Calculated properties

crystal, space group, theory, "unit-cell volume (hexagonal axes, 24 atoms) [Å³]"
Ta2HfUC4, R3m, r²SCAN, 295.7